{"compound": "Co₂PtNi", "space_group": "I4/mmm", "method": "PET-OMat-S (machine-learned potential)", "volume of the unit cell [Å³]": 97.29, "number of formula units Z": 2}
{"compound": "ThGe₂O₆", "space_group": "P6₃/mcm", "method": "r²SCAN", "volume of the unit cell (18 atoms) [Å³]": 214.7, "volume per atom [Å³]": 11.93}